{"compound": "La2VNiO6", "space_group": "R-3", "method": "r2SCAN", "remark": "not the ground state", "D_calc [g/cm^3]": 6.809, "average distance from each atom to its closest neighbor [angstrom]": 2.037, "a-axis lattice constant [angstrom]": 5.570, "length of lattice vector c [angstrom]": 13.16, "average distance from the V site to its 6 nearest neighbors [angstrom]": 1.930}
{"compound": "Li3O", "space_group": "Pm-3m", "method": "r2SCAN", "D_calc [g/cm^3]": 1.10, "atomisation energy per atom [eV/atom]": 3.21, "D(EF) [per eV per atom]": 0.118}
{"compound": "murdochite (PbCu₆O₈)", "method": "r²SCAN+U", "D_calc [g/cm^3]": 5.99, "formation energy ΔEcp relative to the most competing phases [meV per atom]": 22, "measured": "density = 6.1 g/cm³ (murdochite, calculated from unit cell, X-ray)"}
{"compound": "amorphous 54.1Ta₂O₅-26.1La₂O₃-10.8SiO₂-9HfO₂ (mol%)", "method": "r²SCAN+rVV10", "remark": "a learned potential made the glass", "material density [g/cm^3]": 7.298, "elastic modulus (E) [GPa]": 93.035, "average coordination number of the cations": 6.241, "average nearest-neighbor bond length [angstrom]": 2.171, "ΔEf [eV/atom]": -3.295}
{"compound": "amorphous Si₀.₉₄Y₀.₀₆O₁.₇₁₆N₀.₁₇", "method": "a learned potential", "mass density ρm [g/cm^3]": 2.468, "total atomic number density [atoms/nm³]": 69.638, "average coordination number of the cations": 4.104}
{"compound": "Y₄GeSe₃", "space_group": "I4/mmm", "method": "r2SCAN", "D_calc [g/cm^3]": 5.66, "formation energy ΔEcp relative to the most competing phases [meV per atom]": -3, "atomisation energy per atom [eV/atom]": 5.37, "D(EF) [per eV per atom]": 0.33}
{"compound": "amorphous 57.1PbO-24.2Bi₂O₃-18.6WO₃ (mol%)", "method": "r²SCAN+rVV10", "remark": "a learned potential made the glass", "material density [g/cm^3]": 8.237, "elastic modulus (E) [GPa]": 33.635, "average coordination number of the cations": 4.861, "average nearest-neighbor bond length [angstrom]": 2.258, "ΔEf [eV/atom]": -1.526}
{"compound": "SnMo2S2Se4", "space_group": "P3m1", "method": "r²SCAN+rVV10", "D_calc [g/cm^3]": 5.943, "average distance from each atom to its closest neighbor [angstrom]": 2.540, "a-axis lattice constant [angstrom]": 3.488, "length of lattice vector c [angstrom]": 18.32, "average distance from the Mo site to its 6 nearest neighbors [angstrom]": 2.541}
{"compound": "amorphous 54.8SnO₂·37.6ZnO·7.5In₂O₃", "method": "r²SCAN+rVV10", "remark": "a learned potential made the glass", "material density [g/cm^3]": 6.38}
{"compound": "HfSnO4", "space_group": "I41/a", "method": "r2SCAN", "D_calc [g/cm^3]": 8.832, "average distance from each atom to its closest neighbor [angstrom]": 2.003, "a-axis lattice constant [angstrom]": 5.071, "length of lattice vector c [angstrom]": 10.56, "average nearest-neighbor distance around Hf (CN = 4) [angstrom]": 2.123, "average nearest-neighbor distance around Sn (CN = 4) [angstrom]": 1.980}
{"compound": "Ca5ZnO6", "space_group": "C2/m", "method": "r²SCAN+rVV10", "D_calc [g/cm^3]": 3.86, "formation energy ΔEcp relative to the most competing phases [meV per atom]": 54, "atomisation energy per atom [eV/atom]": 5.44}
{"compound": "La₂Pt₈Cu₂Al₃Ga", "space_group": "Pm", "method": "r2SCAN", "D_calc [g/cm^3]": 12.64, "average distance from each atom to its closest neighbor [angstrom]": 2.626, "a-axis lattice constant [angstrom]": 7.324, "unit cell dimension b [angstrom]": 4.246, "length of lattice vector c [angstrom]": 9.262, "angle β between the conventional lattice vectors a and c [°]": 105.0}
{"compound": "LiLa₈Hf₁₅Ir₁₆", "space_group": "P-4m2", "method": "PBEsol", "D_calc [g/cm^3]": 13.13, "formation energy ΔEcp relative to the most competing phases [meV per atom]": 28, "D(EF) [per eV per atom]": 0.84}
{"compound": "Th₃Si₂", "space_group": "P4/mbm", "method": "r2SCAN", "D_calc [g/cm^3]": 9.71, "formation energy ΔEcp relative to the most competing phases [meV per atom]": -53, "atomisation energy per atom [eV/atom]": 6.11, "D(EF) [per eV per atom]": 0.81, "measured": "density = 9.8 g/cm³ (X-ray)"}
{"compound": "amorphous Sb27Ge19Se54", "method": "r²SCAN+rVV10", "remark": "a learned potential made the glass", "material density [g/cm^3]": 5.02}
{"compound": "amorphous 22Al₂O₃-43.9SiO₂-34.1MgO (mol%)", "method": "a learned potential", "mass density ρm [g/cm^3]": 2.646, "total atomic number density [atoms/nm³]": 78.949, "average coordination number of the cations": 4.310}
{"compound": "NbSeF2", "space_group": "P4/mmm", "method": "r²SCAN+rVV10", "D_calc [g/cm^3]": 4.23, "formation energy ΔEcp relative to the most competing phases [meV per atom]": 268, "atomisation energy per atom [eV/atom]": 4.98, "D(EF) [per eV per atom]": 0.37}
{"compound": "Ag₃CuBr₈", "space_group": "R-3m", "method": "r2SCAN", "D_calc [g/cm^3]": 5.568, "average distance from each atom to its closest neighbor [angstrom]": 2.596, "a-axis lattice constant [angstrom]": 9.452, "length of lattice vector c [angstrom]": 11.87, "mean first-shell distance ⟨R⟩ for the Br site [angstrom]": 2.645}
{"compound": "SiOS", "space_group": "I-43m", "method": "r2SCAN", "D_calc [g/cm^3]": 1.71, "formation energy ΔEcp relative to the most competing phases [meV per atom]": 79, "atomisation energy per atom [eV/atom]": 5.30}
{"compound": "amorphous As48Se52", "method": "r²SCAN+rVV10", "remark": "a learned potential made the glass", "material density [g/cm^3]": 4.47}
{"compound": "PbTi₃O₇", "space_group": "P2₁/m", "method": "r2SCAN", "D_calc [g/cm^3]": 5.74, "formation energy ΔEcp relative to the most competing phases [meV per atom]": -8, "atomisation energy per atom [eV/atom]": 6.32, "measured": "density = 5790 kg/m³ (monoclinic)"}
{"compound": "CdMg₂Cu₂", "space_group": "I4/mmm", "method": "r2SCAN", "D_calc [g/cm^3]": 5.247, "average distance from each atom to its closest neighbor [angstrom]": 2.577, "a-axis lattice constant [angstrom]": 3.993, "length of lattice vector c [angstrom]": 11.44, "average distance from the Cd site to its 16 nearest neighbors [angstrom]": 3.267}
{"compound": "amorphous 61.5In₂O₃-29.1ZnO-9.4Al₂O₃ (mol%)", "method": "r²SCAN+rVV10", "remark": "a learned potential made the glass", "material density [g/cm^3]": 6.354, "elastic modulus (E) [GPa]": 107.004, "average coordination number of the cations": 5.252, "average nearest-neighbor bond length [angstrom]": 2.098, "ΔEf [eV/atom]": -1.904}
{"compound": "CoRhGe₂", "space_group": "P2₁/c", "method": "r2SCAN", "D_calc [g/cm^3]": 9.01, "formation energy ΔEcp relative to the most competing phases [meV per atom]": 11, "atomisation energy per atom [eV/atom]": 4.80, "D(EF) [per eV per atom]": 0.07}
{"compound": "Sc₆Mg₂C", "space_group": "Fm-3m", "method": "r2SCAN", "D_calc [g/cm^3]": 2.78}
{"compound": "TaTi", "space_group": "P4/nmm", "system": "4 + 4 superlattice", "method": "r2SCAN", "D_calc [g/cm^3]": 10.78, "average distance from each atom to its closest neighbor [angstrom]": 2.826, "a-axis lattice constant [angstrom]": 3.338, "length of lattice vector c [angstrom]": 12.65, "average nearest-neighbor distance around Ta (CN = 8) [angstrom]": 2.863, "average nearest-neighbor distance around Ti (CN = 8) [angstrom]": 2.821}
{"compound": "MnRh₂Si", "space_group": "I4/mmm", "method": "PBEsol", "D_calc [g/cm^3]": 9.304, "average distance from each atom to its closest neighbor [angstrom]": 2.563, "average nearest-neighbor distance around Rh (CN = 8) [angstrom]": 2.563}
{"compound": "Cu₄WO₅", "space_group": "P4/nmm", "method": "r2SCAN", "D_calc [g/cm^3]": 6.18, "formation energy ΔEcp relative to the most competing phases [meV per atom]": 149, "atomisation energy per atom [eV/atom]": 4.86}
{"compound": "Na₈Au₂Te₅Cl₃₀", "space_group": "P-1", "method": "r²SCAN+rVV10", "D_calc [g/cm^3]": 3.16, "atomisation energy per atom [eV/atom]": 2.73}
{"compound": "Sc₄Ir₇Ge₆", "space_group": "Im-3m", "method": "r2SCAN", "D_calc [g/cm^3]": 12.05, "formation energy ΔEcp relative to the most competing phases [meV per atom]": -109, "atomisation energy per atom [eV/atom]": 6.18, "D(EF) [per eV per atom]": 0.38}
{"compound": "Na6CrS4", "space_group": "P63mc", "method": "r2SCAN", "D_calc [g/cm^3]": 2.217, "average distance from each atom to its closest neighbor [angstrom]": 2.599, "a-axis lattice constant [angstrom]": 8.998, "length of lattice vector c [angstrom]": 6.798, "average distance from the Cr site to its 4 nearest neighbors [angstrom]": 2.397}
{"compound": "amorphous Si₀.₈₇B₀.₁₃O₀.₆₄₈N₀.₈₅₈", "method": "r²SCAN+rVV10", "remark": "a learned potential made the glass", "material density [g/cm^3]": 2.684, "elastic modulus (E) [GPa]": 160.650, "average coordination number of the cations": 3.883, "average nearest-neighbor bond length [angstrom]": 1.674, "ΔEf [eV/atom]": -1.731}